Computed values

LaNi2Ge2 [#139] / AM05 / cell volume V (10 atoms): 169.0 Å³ / volume per atom: 16.90 Å³
AcFeO3 [#62] / PBE+U / unit cell volume (Z = 4): 260.4 Å³
MoV2Ge [#40] / PBEsol / unit cell volume: 218.4 Å³ / number of atoms in the cell: 16
half-Heusler TiNiGe / PBEsol / unit cell volume: 174.8 Å³ / number of atoms in the cell: 12
pyrite-type nickel disulphide [#205] / HSE06+D3 (remark: D3 may have made this false) / cell volume (12 atoms): 181.1 Å³ / volume per atom: 15.09 Å³
hcp Au [P63/mmc] / EAM (force field) / volume of the unit cell (2 atoms): 34.06 Å³
MgMo2O4 [#119] / r²SCAN / cell volume V (Z = 4): 298.8 Å³
BaAlBO4 [#5] / r²SCAN / volume of the conventional unit cell (Z = 4): 426.7 Å³
CoAgSb6 [R-3] / BEEF-vdW / cell volume V (hexagonal axes, Z = 3): 618.6 Å³
Ag2Ga2TeS3 [#5] / r²SCAN / unit-cell volume (16 atoms): 376.8 Å³
fluorite-type MgF2 [Fm-3m] / PBE / unit-cell volume: 126.3 Å³ / number of atoms in the cell: 12
Ga3As2Se [#164] / vdW-DF-cx / cell volume: 119.2 Å³ / number of atoms in the cell: 6
LiCaAg [Pnma] / PBEsol / unit-cell volume (Z = 4): 274.7 Å³ / volume per atom: 22.89 Å³
CaAl3 [#166] / r²SCAN / volume of the conventional unit cell (hexagonal axes, 36 atoms): 731.2 Å³
PrPd3Sb2 [C2/m] / r²SCAN / volume of the conventional unit cell (36 atoms): 755.6 Å³
K2TlIn3O6 [#12] / r²SCAN / unit cell volume (24 atoms): 356.6 Å³ / volume per atom: 14.86 Å³